Ra5SrSe6 [C2/m, #12] was studied in r2SCAN+rVV10, where its avg. Bader charge (Ra) equals 1.47 e, its avg. Bader charge (Sr) equals 1.54 e and its avg. Bader charge (Se) equals -1.48 e. CsCdRhBr6 [P312, #149] was studied in r2SCAN+rVV10, where its avg. Bader charge (Cs) equals 0.87 e, its avg. Bader charge (Cd) equals 1.07 e, its avg. Bader charge (Rh) equals 0.76 e and its avg. Bader charge (Br) equals -0.45 e. Sc6CoIr5 [Cmmm, #65] was studied in r²SCAN, where its avg. Bader charge (Sc) equals 1.60 e, its avg. Bader charge (Co) equals -0.80 e and its avg. Bader charge (Ir) equals -1.76 e. Within r²SCAN, Ta2Nb3 [C2/m] is found to have an avg. Bader charge (Ta) of -0.11 e and an avg. Bader charge (Nb) of 0.07 e.